| formula | symmetry | functional | conventional cell volume (Z = 2) [Å³] |
|---|---|---|---|
| FeV2S4 | C2/m, no. 12 | PBEsol | 190.8 |